At the r2SCAN+rVV10 level, L10 NbIr shows a unit cell volume of 31.42 Å³ and a number of formula units Z of 1.
At the r2SCAN+SOC level, trigonal CaLa2Se3 [P-3m1, no. 164] shows a unit cell volume (6 atoms) of 166.7 Å³.
According to PET-OMat-S (machine-learned potential), tetragonal SbAsO4 [I41md, no. 109] has a unit cell volume of 306.0 Å³ and a number of atoms in the cell of 24.
At the PBE level, rhombohedral In3Ga2As2Sb3 [R3m, no. 160] shows a unit cell volume (hexagonal axes, 30 atoms) of 940.8 Å³.
At the MACE-MPA-0 (machine-learned potential) level, hexagonal TaPtCu [P-6m2, no. 187] shows a unit cell volume of 45.35 Å³, a number of formula units Z of 1 and a volume per atom of 15.12 Å³.
According to r2SCAN, MgZrPt6 [P4/mmm] has a unit cell volume (8 atoms) of 125.5 Å³.
At the r2SCAN+rVV10 level, trigonal tellurium disulfide [P-3m1, no. 164] shows a unit cell volume of 73.62 Å³ and a number of formula units Z of 1.
At the PBEsol level, Li3YAs2 [C2/m] shows a unit cell volume of 203.6 Å³ and a number of formula units Z of 2.
At the r2SCAN+rVV10 level, cubic tin diselenide [Fd-3m, no. 227] shows a unit cell volume of 1275 Å³ and a number of formula units Z of 16.
At the r2SCAN level, monoclinic CuFeO(AsO4) [C2/c, no. 15] shows a unit cell volume (Z = 4) of 377.9 Å³ and a volume per atom of 11.81 Å³.
According to HSE06, monoclinic La2ZnSnO6 [P21/c, no. 14] has a unit cell volume (Z = 2) of 262.2 Å³.
According to WC, Ta2Mn3Si [R-3m] has a unit cell volume (hexagonal axes, Z = 3) of 235.1 Å³.